formula & symmetry & case & method & computed Eg [eV] \\
\hline
FeOCl-type ZrNBr & - & - & HSE06 hybrid DFT & 2.88 \\
Rb2OsO2F4 & C2/m & +0.75% shear strain between [010] and [100] & HSE06 hybrid DFT & 3.18 \\
AuSrO2 & No. 12 & - & HSE06 hybrid DFT & 2.86 \\
In3BP4 & No. 166 & at 6 GPa & HSE06 hybrid DFT & 0.00 \\
BaBr2·2H2O & No. 15 & - & HSE06 hybrid DFT & 5.72 \\
UAgCsS3 & No. 63 & - & HSE06 hybrid DFT & 2.24 \\
VZrBr6 & No. 162 & at 3 GPa & HSE06+D3(BJ) & 2.20 \\
SnMgRb2 & No. 63 & - & HSE06 hybrid DFT & 0.44 \\